Calculated properties

delafossite AgAlO2 (R-3m), -1.5% uniaxial strain along [11-20] by HLE16 → strong-absorption edge at α = 10 × 10⁴ cm⁻¹ 3.747 eV, reflectivity at 589 nm 12.58 %, real refractive index (589 nm) 2.099, extinction coefficient κ (λ = 589 nm) 0.000, real refractive index (193 nm) 1.247, extinction coefficient κ (λ = 193 nm) 1.039
YBO3 (R-3c) by r²SCAN → strong-absorption edge at α = 10 × 10⁴ cm⁻¹ 6.823 eV, reflectivity at 589 nm 8.186 %, real refractive index (589 nm) 1.802, extinction coefficient κ (λ = 589 nm) 0.000, real refractive index (193 nm) 2.270, extinction coefficient κ (λ = 193 nm) 0.052
RuCu2O2F4 (C2/m) by PBEsol → strong-absorption edge at α = 10 × 10⁴ cm⁻¹ 0.792 eV, reflectivity at 589 nm 71.88 %, real refractive index (589 nm) 0.350, extinction coefficient κ (λ = 589 nm) 1.775, real refractive index (193 nm) 1.618, extinction coefficient κ (λ = 193 nm) 0.317
Ag4InGaAl2S8 (Amm2) by r²SCAN → strong-absorption edge at α = 10 × 10⁴ cm⁻¹ 3.341 eV, reflectivity at 589 nm 19.70 %, real refractive index (589 nm) 2.593, extinction coefficient κ (λ = 589 nm) 0.090, real refractive index (193 nm) 2.599, extinction coefficient κ (λ = 193 nm) 1.531
B4BiAsSb2 (Amm2), -1.6% biaxial strain in the (001) plane by r²SCAN → strong-absorption edge at α = 10 × 10⁴ cm⁻¹ 2.738 eV, reflectivity at 589 nm 33.97 %, real refractive index (589 nm) 3.793, extinction coefficient κ (λ = 589 nm) 0.072, real refractive index (193 nm) 1.902, extinction coefficient κ (λ = 193 nm) 3.226
Cs4BiPO5 (Cm) by r²SCAN → strong-absorption edge at α = 10 × 10⁴ cm⁻¹ 2.215 eV, reflectivity at 589 nm 18.37 %, real refractive index (589 nm) 2.490, extinction coefficient κ (λ = 589 nm) 0.150, real refractive index (193 nm) 1.894, extinction coefficient κ (λ = 193 nm) 0.739
CoRh3As4P4 (P1) by PBEsol → strong-absorption edge at α = 10 × 10⁴ cm⁻¹ 1.027 eV, reflectivity at 589 nm 50.18 %, real refractive index (589 nm) 5.175, extinction coefficient κ (λ = 589 nm) 1.849, real refractive index (193 nm) 1.459, extinction coefficient κ (λ = 193 nm) 2.457
YbFCl (P4/nmm), at 6 GPa by HSE06 → strong-absorption edge at α = 10 × 10⁴ cm⁻¹ 8.754 eV, reflectivity at 589 nm 7.692 %, real refractive index (589 nm) 1.768, extinction coefficient κ (λ = 589 nm) 0.000, real refractive index (193 nm) 1.956, extinction coefficient κ (λ = 193 nm) 0.000